{"compound": "GeC5Si2", "space_group": "Cm, monoclinic", "method": "GFN1-xTB (tight binding)", "unit cell volume [Å³]": 158.3, "number of formula units Z": 2, "volume per atom [Å³]": 9.896}
{"compound": "Sn4Mn4La3", "space_group": "Immm, orthorhombic", "method": "PBEsol", "remark": "not the ground state", "unit-cell volume (Z = 2) [Å³]": 506.7}
{"compound": "RuAl2", "space_group": "Fddd", "method": "r2SCAN+SOC", "cell volume (24 atoms) [Å³]": 329.9}
{"compound": "molybdenum dioxide", "space_group": "R3m, rhombohedral", "method": "rev-vdW-DF2", "conventional cell volume (hexagonal axes) [Å³]": 102.3, "number of atoms in the cell": 9}
{"compound": "NaNbO3", "space_group": "R3m", "method": "PBE", "cell volume V (hexagonal axes) [Å³]": 191.0, "number of atoms in the cell": 15}
{"compound": "MoZn2O5", "space_group": "Immm, orthorhombic", "method": "r²SCAN", "unit cell volume [Å³]": 202.2, "number of formula units Z": 2, "volume per atom [Å³]": 12.64}
{"compound": "BaLaZn2Sn2", "space_group": "P-3m1", "method": "r²SCAN", "volume of the unit cell [Å³]": 173.9, "number of formula units Z": 1}
{"compound": "CuRuCaSi2", "space_group": "C2, monoclinic", "method": "PBEsol", "cell volume V [Å³]": 485.5, "number of formula units Z": 6}
{"compound": "YCaNaF6", "space_group": "P3, trigonal", "method": "r²SCAN", "unit cell volume [Å³]": 108.9, "number of atoms in the cell": 9, "volume per atom [Å³]": 12.10}
{"compound": "Lu3O", "space_group": "P63/mcm", "method": "HSE06", "volume of the conventional unit cell [Å³]": 176.7, "number of formula units Z": 2, "volume per atom [Å³]": 22.08}
{"compound": "LiHfSe2", "space_group": "P-3m1", "method": "r²SCAN", "unit cell volume [Å³]": 79.25, "number of atoms in the cell": 4}
{"compound": "tetragonal barium carbide", "method": "PBEsol", "conventional cell volume (Z = 2) [Å³]": 133.9}
{"compound": "IrW5", "space_group": "Cmmm, orthorhombic", "method": "SevenNet-l3i5 (machine-learned potential)", "conventional cell volume (Z = 2) [Å³]": 192.7, "volume per atom [Å³]": 16.06}
{"compound": "GaZnIr2", "space_group": "Fm-3m, cubic", "method": "PBEsol", "unit-cell volume [Å³]": 216.7, "number of formula units Z": 4}
{"compound": "zinc selenide", "space_group": "I4/m, tetragonal", "method": "HSE06", "unit cell volume (16 atoms) [Å³]": 440.6}
{"compound": "Nb3Ta2Cs5O10F10", "space_group": "Cm, monoclinic", "method": "r²SCAN", "unit cell volume [Å³]": 2129, "number of formula units Z": 4}
{"compound": "Mg4SiS6", "space_group": "Cc, monoclinic", "method": "r²SCAN", "unit cell volume (Z = 4) [Å³]": 949.5}
{"compound": "Mn2Pd4InBi", "space_group": "R-3m", "method": "r²SCAN", "unit cell volume (hexagonal axes) [Å³]": 409.3, "number of formula units Z": 3}
{"compound": "PbLi2Sn", "space_group": "Fm-3m", "method": "LDA", "cell volume (16 atoms) [Å³]": 323.0}
{"compound": "HfBaAs2O6", "space_group": "P-3m1, trigonal", "method": "PBEsol", "unit cell volume (10 atoms) [Å³]": 187.0}
{"compound": "LaAgMoWO8", "space_group": "I-4", "method": "r2SCAN+rVV10", "cell volume [Å³]": 329.7, "number of formula units Z": 2}
{"compound": "Sc6AsS5", "space_group": "C2/m, monoclinic", "method": "HSE06", "unit-cell volume [Å³]": 430.3, "number of formula units Z": 2}
{"compound": "CaSrGe", "space_group": "Pnma, orthorhombic", "method": "r²SCAN", "cell volume (Z = 4) [Å³]": 408.2, "volume per atom [Å³]": 34.02}
{"compound": "Al5Cu3Pt2", "space_group": "P4/mmm, tetragonal", "method": "r²SCAN", "unit cell volume [Å³]": 136.1, "number of atoms in the cell": 10}
{"compound": "lead dioxide", "space_group": "C2/m, monoclinic", "method": "MACE-MPA-0 (machine-learned potential)", "unit cell volume [Å³]": 276.8, "number of formula units Z": 6}
{"compound": "AlB2P3", "space_group": "P3m1, trigonal", "method": "PBE+D3(BJ)", "unit cell volume [Å³]": 183.1, "number of atoms in the cell": 12}
{"compound": "GaAlSc4N6", "space_group": "C2, monoclinic", "method": "PBE", "unit-cell volume [Å³]": 257.7, "number of atoms in the cell": 24}
{"compound": "FeRuCa3O6", "space_group": "R-3c, rhombohedral", "method": "PBE+U", "unit cell volume (hexagonal axes, 66 atoms) [Å³]": 813.8}
{"compound": "LaSrRbTeO6", "space_group": "F-43m, cubic", "method": "PBE", "unit cell volume [Å³]": 641.1, "number of formula units Z": 4}
{"compound": "SnCaGe", "space_group": "Cmcm, orthorhombic", "method": "r2SCAN+rVV10", "unit cell volume (Z = 4) [Å³]": 308.8, "volume per atom [Å³]": 25.73}
{"compound": "Cd3Sc", "space_group": "P63/mmc, hexagonal", "method": "r²SCAN", "conventional cell volume [Å³]": 168.8, "number of atoms in the cell": 8, "volume per atom [Å³]": 21.10}
{"compound": "Bi2Hg4LiCs", "space_group": "P3m1, trigonal", "method": "MACE-MPA-0 (machine-learned potential)", "unit-cell volume [Å³]": 271.0, "number of formula units Z": 1}